Formula, Symmetry, Functional, Result
Ba3 Mn1 O6 Zn1, R-3c, PBE+U, "unit cell volume (hexagonal axes, 66 atoms) 1013 Å³"
AgCuIn4, P4/mmm, r2SCAN+SOC, unit cell volume 134.0 Å³; number of formula units Z 1
AgCu2, P-3m1, DFT (LDA), unit cell volume (3 atoms) 38.58 Å³; volume per atom 12.86 Å³
sodium aurate, C2/m, DFT-HSE06, unit cell volume (8 atoms) 108.7 Å³
Al4 As1 B2 Sb5, P3m1, PET-OMAD-S (machine-learned potential), unit cell volume 289.9 Å³; number of atoms in the cell 12
ZnI2, P42/nmc, rVV10, unit cell volume 217.8 Å³; number of atoms in the cell 6
strontium magnesium molybdenum oxide, Fm-3m, DFT-r2SCAN, unit cell volume 492.4 Å³; number of formula units Z 4; volume per atom 12.31 Å³
Al1 P1 Sc1, P2_1/c, r2SCAN+rVV10, unit cell volume 868.3 Å³; number of formula units Z 16; volume per atom 18.09 Å³